Computed values

## orthorhombic Y$_{6}$Co$_{2}$Pd (#71)
DFT-r2SCAN results
shortest Co–Co distance: 2.13 Å
shortest Y–Co distance: 2.73 Å
shortest Y–Pd distance: 3.01 Å

## non-crystalline (Zr$_{0.74}$Si$_{0.26}$)O$_{2}$
r2SCAN+rVV10 results
remark: a learned potential made the glass; this method failed its lab check; its conductivities tend to be low
κ$_{AF}$(600 K): 1.04 W/(m K)